monoclinic BiS2 in C2/m was studied in r2SCAN, of the electrons alone, where its birefringence equals 0.604 and its refractive index equals 3.460.

When unstrained In2O3 (Ia-3) is measured, the electron mass is 0.3 m_e (density-of-states). Within LAK, corundum-type In2O3 in R-3c ((0001) plane strained biaxially by +3.6%, remaining dimensions unchanged) is found to have a mean electron effective mass of 0.16 electron masses.

Within r2SCAN meta-GGA, tetragonal NiCo2Ti in P4/mmm is found to have a largest atomic moment of 1.36 μB, a magnetisation of 0.46 T and a size of the spin polarisation at Fermi level of 88 %.

Within PBE+D3(BJ), a sheet of TaS2 is found to have a density of states within about 0.2 eV of the Fermi level of 0.747 states/eV per atom.

hexagonal VLaGe3 in P6_3/mmc was studied in r2SCAN+rVV10, where its largest atomic moment equals 1.53 μB, its magnetisation equals 0.00 T, its size of the spin polarisation at Fermi level equals 0.0 % and its lead of parallel spins over the best other order equals -129 meV per magnetic atom.

tetragonal AlCoRhTi in P4mm was studied in MACE-MPA-0 (machine-learned potential), where its volume equals 13 Å³ per atom.

Within vdW-DF-cx, a sheet of SnGeS2Se2 (remark: doubtful) is found to have an electron affinity of 5.8 eV.

Within r2SCAN+rVV10, orthorhombic GaPO4 in C222_1 (remark: without LO-TO splitting) is found to have a highest zone-center phonon frequency of 1173 cm⁻¹.

Within r2SCAN+rVV10, hexagonal IrTlS2 in P6_3/mmc is found to have a theoretical band gap of 0.1 eV.

perovskite NaSbO3 in Pnma was studied in r2SCAN, with polar phonons by Feynman's polaron, where its mass of the electrons' large polaron equals 0.673 mₑ.

In experiments on SrCO3 (Pnma), the density is 3.7 g/cm³ (288 to 298 K). aragonite-type SrCO3 was studied in HSE06 hybrid DFT, where its theoretical least direct gap equals 6.50 eV, its density equals 3.74 g/cm³ and its energy above competing phases equals -461 meV/atom.

Within HSE06 hybrid DFT, orthorhombic SnICl in Pnma is found to have a theoretical band gap of 3.2 eV.